{"compound": "CrFeGe₂", "space_group": "P2₁", "method": "r2SCAN meta-GGA", "hull distance [meV atom⁻¹]": 93, "cohesive energy [eV/atom]": 3.91, "density of states at the Fermi energy [per eV per atom]": 0.27, "γ_band [mJ/(mol K²)]": 2.56, "theoretical density [g/cc]": 7.81}
{"compound": "MnTh3N6", "space_group": "Cmc21", "method": "r2SCAN meta-GGA", "hull distance [meV atom⁻¹]": 59, "cohesive energy [eV/atom]": 6.40, "density of states at the Fermi energy [per eV per atom]": 0.26, "γ_band [mJ/(mol K²)]": 6.2, "theoretical density [g/cc]": 8.98, "formation energy with SOC [eV/atom]": -1.422}
{"compound": "Fe3Co2Rh2", "space_group": "R-3m", "method": "r2SCAN meta-GGA", "hull distance [meV atom⁻¹]": 39, "cohesive energy [eV/atom]": 5.06, "density of states at the Fermi energy [per eV per atom]": 0.56, "γ_band [mJ/(mol K²)]": 9.24, "theoretical density [g/cc]": 9.30}
{"compound": "amorphous Zn56In44 oxide", "method": "r2SCAN+rVV10", "remark": "a learned potential made the glass", "vibrational entropy at 300 K [k_B per atom]": 2.81, "ZPE [meV atom⁻¹]": 57.9}
{"compound": "Ni3Sn4 with Pb on 5 of 12 Sn sites", "method": "r2SCAN meta-GGA", "remark": "it fails the test of stability", "relative formation volume ΔVf/V_elements [%]": -11.25, "formation enthalpy ΔHf [eV/atom]": -0.0940, "signed distance to the convex hull of competing phases (negative if stable) [eV/atom]": 0.1106}
{"compound": "NiRhP", "space_group": "P4/nmm", "method": "r2SCAN meta-GGA", "hull distance [meV atom⁻¹]": 0.0, "cohesive energy [eV/atom]": 5.20, "density of states at the Fermi energy [per eV per atom]": 0.12, "γ_band [mJ/(mol K²)]": 0.81, "theoretical density [g/cc]": 9.00}
{"compound": "Sr2Mg15Ag2", "space_group": "R-3m", "method": "r2SCAN meta-GGA", "hull distance [meV atom⁻¹]": 61, "cohesive energy [eV/atom]": 1.88, "density of states at the Fermi energy [per eV per atom]": 0.46, "γ_band [mJ/(mol K²)]": 20.7, "theoretical density [g/cc]": 2.67}
{"compound": "CsGa₃(SeO₃)₂F₆", "space_group": "P6₃mc", "method": "r2SCAN meta-GGA", "vibrational entropy at 50 K [J/(mol K)]": 45, "vibrational entropy at 100 K [J/(mol K)]": 128, "vibrational entropy at 200 K [J/(mol K)]": 286, "vibrational entropy at 298 K [J/(mol K)]": 416, "vibrational entropy at 600 K [J/(mol K)]": 689, "vibrational entropy at 1000 K [J/(mol K)]": 909}
{"compound": "GdFe5P3", "space_group": "Pnma", "method": "r2SCAN meta-GGA", "hull distance [meV atom⁻¹]": 21, "cohesive energy [eV/atom]": 4.77, "density of states at the Fermi energy [per eV per atom]": 0.48, "γ_band [mJ/(mol K²)]": 10.08, "theoretical density [g/cc]": 7.26}
{"compound": "L10 CoPt", "space_group": "P4/mmm", "method": "PBEsol+DMFT", "linear specific heat coefficient γ [mJ/(mol K²)]": 45.40}
{"compound": "a-B₃₇Ni₆₃", "method": "r2SCAN meta-GGA", "remark": "a learned potential made the glass", "DOS at EF [per eV per atom]": 0.43, "γ_bare [×10⁻⁴ k_B/K per atom]": 1.2}
{"compound": "ScMg₂Zr₂", "space_group": "I4/mmm", "method": "r2SCAN meta-GGA", "hull distance [meV atom⁻¹]": 59, "cohesive energy [eV/atom]": 3.75, "density of states at the Fermi energy [per eV per atom]": 0.93, "γ_band [mJ/(mol K²)]": 10.95, "theoretical density [g/cc]": 4.02}
{"compound": "HfTa₃Mn₄", "space_group": "P4/mmm", "method": "r2SCAN meta-GGA", "hull distance [meV atom⁻¹]": 49, "cohesive energy [eV/atom]": 5.48, "density of states at the Fermi energy [per eV per atom]": 0.56, "γ_band [mJ/(mol K²)]": 10.64, "theoretical density [g/cc]": 13.52, "formation energy with SOC [eV/atom]": -0.105}
{"compound": "Hf₃Nb₃Ru₄Ir₂", "space_group": "P4/mmm", "method": "PBEsol+DMFT", "linear specific heat coefficient γ [mJ/(mol K²)]": 38.23}
{"compound": "half-Heusler ScPtSb", "method": "r2SCAN+rVV10, harmonic, at constant volume", "harmonic heat capacity at 298 K by r2SCAN [J/(mol K)]": 70.5}
{"compound": "La₂Pd₃As", "space_group": "Fmmm", "method": "r2SCAN meta-GGA", "hull distance [meV atom⁻¹]": 126, "cohesive energy [eV/atom]": 4.87, "density of states at the Fermi energy [per eV per atom]": 0.32, "γ_band [mJ/(mol K²)]": 4.50, "theoretical density [g/cc]": 8.22}